* orthorhombic Rb2AuSb (Cmcm): r²SCAN+rVV10 unit cell volume (16 atoms) 584.8 Å³, volume per atom 36.55 Å³
* rhombohedral YbSnF6 (R-3): DFT (r2SCAN) cell volume (hexagonal axes) 438.2 Å³, number of atoms in the cell 24
* hexagonal Ba2Cd6Ge3 (P-62m): DFT (r2SCAN) volume of the conventional unit cell 283.2 Å³, number of atoms in the cell 11, volume per atom 25.75 Å³
* monoclinic CaNi2B2 (C2/c): DFT (r2SCAN) unit-cell volume (20 atoms) 242.3 Å³